We ran GW (G₀W₀@r²SCAN) on K2Cd2OSe2 (C2/m) and found that its calculated lowest direct bandgap is 2.615 eV. When Li2HfCl6 (R-3) (-3% uniaxial strain along [11-20]) is calculated with HSE06+D3, the calculated lowest direct bandgap is 5.695 eV, the elastic strain energy is 3.017 meV atom⁻¹ and the uniaxial stress σ (positive in tension) is -1.371 GPa.